DFT results

With r²SCAN+rVV10, we obtain for NaLa6FeI12 (R-3) an absolute local spin moment on La including SOC of 0.21 μB and an absolute local spin moment on Fe including SOC of 1.44 μB.
With DFT-r2SCAN, we obtain for CrFe3Pt12 (P4/mmm, no. 123) an absolute local spin moment on Cr including SOC of 3.25 μB and an absolute local spin moment on Fe including SOC of 3.56 μB.
Calculations on Np4Ru7Ge6 (Im-3m, no. 229) with DFT-r2SCAN yield an absolute local spin moment on Np including SOC of 2.86 μB and a total spin magnetization with SOC of 10.10 μB per formula unit.
Calculations on La3Ag2Sn (Cmmm) with DFT-r2SCAN yield an absolute local spin moment on La including SOC of 0.15 μB and a total spin magnetization with SOC of 0.95 μB per formula unit.
Calculations on C12H12N2O16Yb2 (P-1) with r²SCAN+rVV10 yield an absolute local spin moment on Yb including SOC of 0.86 μB.
Calculations on Mn2IBr3 (P-3m1, no. 164) with r²SCAN+U+rVV10 yield an absolute local spin moment on Mn including SOC of 4.57 μB.
Calculations on FeSb(PO4)2 (P21/m, no. 11) with r²SCAN+U+rVV10 yield an absolute local spin moment on Fe including SOC of 3.93 μB.
Calculations on HgNpGeI6 (P312, no. 149) with r²SCAN+rVV10 yield an absolute local spin moment on Np including SOC of 3.07 μB.